DFT results

LaMgZn2 in No. 123 | r2SCAN meta-GGA | total magnetic moment per atom: 0.00 μB per atom
B1 KF | DFT (PBE) | bulk modulus B: 30 GPa; vs measured: bulk modulus 30.2 GPa (NaCl structure)
ordered AlAs0.5Sb0.5 in No. 115 | PBE+D3(BJ) | average volume per atom: 25.8 Å³ per atom
HfWVC2 in No. 160 | r2SCAN meta-GGA | ΔH_f: -0.52 eV per atom
gray tin (Sn) | DFT (PBEsol) | polycrystalline Poisson's ratio ν (Hill average): 0.279 | v_L (polycrystal): 3.530 km s⁻¹ | v_t (polycrystal): 1.954 km s⁻¹ | Debye temperature Θ_D from the average sound velocity: 198.3 K; vs measured: Debye temperature 210 K (gray); Sn (I41/amd): transverse speed of sound 1.67 km/s (298 K); Sn (beta (white tin), I41/amd): Poisson's ratio 0.33; Sn (phase not stated): longitudinal speed of sound 3.32 km/s (bulk (plate) velocity)
Cs3Ca2H4F3 in No. 139 | r²SCAN+rVV10 | ΔH_f: -1.84 eV per atom
LiBeBN2 in No. 119 | r2SCAN meta-GGA | calculated density: 2.12 g/cm³ | ΔE vs. competing phases: 446 meV atom⁻¹ | cohesive energy per atom: 4.94 eV per atom
Rb2SnO2 in P21/m | r2SCAN meta-GGA | ΔH_f: -1.49 eV per atom